Simulation summary

HgSnAs₂ [I-42d, tetragonal], temperature: 300, grain: 20 / Boltzmann equation in PBEsol (remark: without scattering by electrons) / average phonon thermal conductivity at 300 K from Boltzmann transport with the PBEsol functional: 1.43 W m⁻¹ K⁻¹ / smallest eigenvalue of κ_lat (PBEsol, phonon BTE, T = 300 K): 1.40 W m⁻¹ K⁻¹ / ratio of κ_ph in the most conductive direction to that in the least conductive (300 K, Boltzmann equation, PBEsol): 1.03 / PBEsol mean LTC in 20 nm grains at 300 K from Boltzmann transport theory: 0.63 W m⁻¹ K⁻¹
ordered Ga₀.₅Al₀.₅Sb [R3m, rhombohedral], temperature: 300 / Boltzmann equation in PBEsol / average phonon thermal conductivity at 300 K from Boltzmann transport with the PBEsol functional: 31.71 W m⁻¹ K⁻¹ / smallest eigenvalue of κ_lat (PBEsol, phonon BTE, T = 300 K): 30.03 W m⁻¹ K⁻¹ / ratio of κ_ph in the most conductive direction to that in the least conductive (300 K, Boltzmann equation, PBEsol): 1.08 / average phonon linewidth-to-frequency ratio at 300 K from the Boltzmann transport equation with PBEsol: 0.47 % / fraction of lattice thermal conductivity due to wave-like tunneling at 300 K from the Boltzmann transport equation with PBEsol: 0.16 %